Calculated properties

BaZn5 (P6/mmm) was studied in GGA-PBEsol, where its conventional cell volume equals 121.2 Å³, its number of formula units Z equals 1 and its volume per atom equals 20.20 Å³.
Within r²SCAN, BaCu3PSe5 (P1) is found to have a conventional cell volume of 1942 Å³ and a number of formula units Z of 8.
SnSiO4 (I-4) was studied in r²SCAN, where its conventional cell volume equals 214.6 Å³ and its number of formula units Z equals 2.
Within GGA-PBE, LuGaYN3 (Imm2) is found to have a conventional cell volume of 154.1 Å³, a number of formula units Z of 2 and a volume per atom of 12.84 Å³.
CrB-type tantalum monoboride was studied in r²SCAN, where its conventional cell volume equals 89.84 Å³ and its number of formula units Z equals 4.
CsRbCaZnBr6 (F-43m) was studied in SCAN, where its conventional cell volume (Z = 4) equals 1304 Å³.
CsCuCdTe2 (Cmme) was studied in PET-OMat-S (machine-learned potential), where its conventional cell volume equals 743.1 Å³ and its number of atoms in the cell equals 20.
U2GeN2 (P-3m1) was studied in GGA-PBE, where its conventional cell volume (Z = 1) equals 86.20 Å³.
Within MACE-MPA-0 (machine-learned potential), CoNiCu (I4mm) is found to have a conventional cell volume (Z = 2) of 67.85 Å³.
OsRhBeSi (I4/mmm) was studied in r²SCAN, where its conventional cell volume (16 atoms) equals 187.2 Å³.
RbNaCoMnSe3 (C2/m) was studied in r²SCAN, where its conventional cell volume equals 836.6 Å³, its number of formula units Z equals 4 and its volume per atom equals 29.88 Å³.
Within GGA-PBEsol, Pd6Ag3Te (P21/m) is found to have a conventional cell volume (Z = 2) of 317.8 Å³.
4Ha-tantalum(IV) selenide was studied in HSE06+D3(BJ), where its conventional cell volume (12 atoms) equals 244.3 Å³ and its volume per atom equals 20.36 Å³.
Within r²SCAN, Ni5Si3 (C2/c) is found to have a conventional cell volume of 357.4 Å³, a number of atoms in the cell of 32 and a volume per atom of 11.17 Å³.
CuTe (cupric telluride) (Fm-3m) was studied in rSCAN, where its conventional cell volume equals 162.8 Å³ and its number of atoms in the cell equals 8.
Within MACE-MPA-0+D3(BJ) (machine-learned potential), CdMnS2 (Cm) is found to have a conventional cell volume of 185.4 Å³ and a number of formula units Z of 2.
Within r²SCAN, Ba6Rh2Pt (P-31m) is found to have a conventional cell volume of 370.5 Å³ and a number of formula units Z of 1.
Within GGA-PBEsol, AuCdSn2 (P-3m1) is found to have a conventional cell volume (4 atoms) of 97.84 Å³.
Within r²SCAN+rVV10, ordered Mg0.2Zn0.8Te (I-4) is found to have a conventional cell volume (20 atoms) of 583.8 Å³ and a volume per atom of 29.19 Å³.
Ba5CAs2 (P21) was studied in r²SCAN, where its conventional cell volume equals 1845 Å³ and its number of formula units Z equals 6.
Within r²SCAN, Y2InSi2 (P4/mbm) is found to have a conventional cell volume of 217.7 Å³ and a number of atoms in the cell of 10.
Within PET-OMat-S (machine-learned potential), Zr2PtNi3Si4 (P-4m2) is found to have a conventional cell volume of 143.0 Å³ and a number of atoms in the cell of 10.
Within r²SCAN, Y4RhGa (C2/c) is found to have a conventional cell volume of 632.9 Å³, a number of formula units Z of 4 and a volume per atom of 26.37 Å³.
beta-zirconium nitride iodide was studied in r²SCAN+rVV10, where its conventional cell volume (hexagonal axes, Z = 6) equals 380.0 Å³.